formula; space group; theory; result
tetragonal TiTa₂Ru₅Al₂; P4/mmm, tetragonal; PBEsol; "unit cell volume 143.6 Å³; number of formula units Z 1"
tetragonal PtNi₂; I4₁/amd, tetragonal; PBEsol; "unit cell volume 289.7 Å³; number of formula units Z 8"
rhombohedral PbZn₄S₂Se₃; R3m, rhombohedral; HISS; "unit cell volume (hexagonal axes, 30 atoms) 721.0 Å³; volume per atom 24.03 Å³"
hexagonal SrIn₅; P6/mmm, hexagonal; r²SCAN; "unit cell volume 166.4 Å³; number of formula units Z 1; volume per atom 27.74 Å³"